First-principles data

With TASK, we obtain for rhombohedral ScBr3 in R-3c an excess of the minimum direct energy gap over E_g (DFT, TASK functional) of 0.02 eV.

With TASK, we obtain for M′-type SmTaO4 (remark: 4f levels left out) an excess of the minimum direct energy gap over E_g (DFT, TASK functional) of 0.37 eV.